First-principles data

Cd<sub>3</sub>V deposited on a-SiO<sub>2</sub> by r2SCAN meta-GGA (remark: a learned potential made the glass) -> effective work function of the metal on the dielectric 3.773 eV, separated-electrode WF 3.895 eV, work of adhesion W<sub>ad</sub> for rigid separation 0.266 J m⁻²